Calculated properties

Mg3CrTa3N8 (space group R-3m) by r2SCAN → distance to the next valence band of its spin 0.19 eV
Ca4Mn4O11 (space group P2_1, No. 4) by r2SCAN+U → distance to the next valence band of its spin 0.01 eV
C8H6Cl4CuN4 (space group P21/c) by r2SCAN+rVV10 → distance to the next valence band of its spin 0.00 eV
Rb2MoIBr5 (space group I4mm) by r2SCAN+U+rVV10 → distance to the next valence band of its spin 0.00 eV